Computed values

HSE06 hybrid DFT predicts that GeTi2SiSb2 in P-4m2, tetragonal has a volume of the unit cell of 108.3 Å³ and a number of formula units Z of 1.

WC gives BaCaN4 in C2, monoclinic a unit-cell volume of 181.4 Å³, a number of formula units Z of 2 and a volume per atom of 15.12 Å³.